First-principles data

## La4O4Se3 (space group Amm2)
r²SCAN results
remark: signs depend on the cell's orientation
Pockels coefficient (r51): 8.75 pm/V
Pockels coefficient (r13): 8.47 pm/V
Pockels coefficient (r33): 1.39 pm/V
Pockels coefficient (r23): -0.15 pm/V
Pockels coefficient (r42): -0.15 pm/V

## high-pressure orthorhombic FeP$_4$
r²SCAN results
remark: signs depend on the cell's orientation
Pockels coefficient (r63): 1.16 pm/V
Pockels coefficient (r41): 0.77 pm/V
Pockels coefficient (r52): 0.73 pm/V

## Sn$_3$SrSe$_4$ (space group Pm, No. 6)
r2SCAN and r2SCAN+rVV10 results
remark: signs depend on the cell's orientation
Pockels coefficient (r13): 2.75 pm/V
Pockels coefficient (r23): -2.46 pm/V
Pockels coefficient (r42): -1.37 pm/V
Pockels coefficient (r51): 1.15 pm/V

## CaCO3 (space group P321)
r²SCAN results
remark: signs depend on the cell's orientation
Pockels coefficient (r11): -1.00 pm/V
Pockels coefficient (r41): 0.83 pm/V

## MgHfIrAl (space group F-43m)
r²SCAN results
remark: signs depend on the cell's orientation
Pockels coefficient (r41): -0.39 pm/V

## Zn$_2$BO$_4$H (space group P2$_1$, No. 4)
r²SCAN results
remark: signs depend on the cell's orientation
Pockels coefficient (r32): -1.16 pm/V
Pockels coefficient (r12): -0.97 pm/V
Pockels coefficient (r43): -0.86 pm/V
Pockels coefficient (r63): -0.59 pm/V
Pockels coefficient (r22): -0.57 pm/V
Pockels coefficient (r52): -0.47 pm/V

## Al$_2$CaSr$_5$O$_8$F$_2$ (space group Fmm2, No. 42)
r²SCAN results
remark: signs depend on the cell's orientation
Pockels coefficient (r42): 0.71 pm/V
Pockels coefficient (r23): 0.29 pm/V
Pockels coefficient (r51): 0.15 pm/V
Pockels coefficient (r33): -0.07 pm/V
Pockels coefficient (r13): 0.04 pm/V

## AgCNH$_2$S$_2$ (space group I$\bar{4}$2d, No. 122)
r²SCAN results
remark: signs depend on the cell's orientation
Pockels coefficient (r41): 5.01 pm/V
Pockels coefficient (r63): 4.45 pm/V

## ZnInGaTe3S (space group P1)
r2SCAN and r2SCAN+rVV10 results
remark: signs depend on the cell's orientation
Pockels coefficient (r32): -0.75 pm/V
Pockels coefficient (r62): 0.68 pm/V
Pockels coefficient (r43): -0.63 pm/V
Pockels coefficient (r11): -0.40 pm/V
Pockels coefficient (r51): 0.36 pm/V
Pockels coefficient (r31): -0.35 pm/V

## BeZnTe$_2$ (space group Pmn2$_1$, No. 31)
r2SCAN and r2SCAN+rVV10 results
remark: signs depend on the cell's orientation
Pockels coefficient (r23): -1.67 pm/V
Pockels coefficient (r42): -1.64 pm/V
Pockels coefficient (r51): 1.54 pm/V
Pockels coefficient (r13): 1.51 pm/V
Pockels coefficient (r33): 0.02 pm/V

## BaB$_4$S$_7$ (space group Pmn2$_1$, No. 31)
r²SCAN results
remark: signs depend on the cell's orientation
Pockels coefficient (r33): 1.49 pm/V
Pockels coefficient (r51): -1.11 pm/V
Pockels coefficient (r13): -0.67 pm/V
Pockels coefficient (r23): -0.67 pm/V
Pockels coefficient (r42): -0.51 pm/V

## wurtzite MgTe
r2SCAN and r2SCAN+rVV10 results
remark: signs depend on the cell's orientation
Pockels coefficient (r33): -0.65 pm/V
Pockels coefficient (r51): 0.57 pm/V
Pockels coefficient (r13): 0.54 pm/V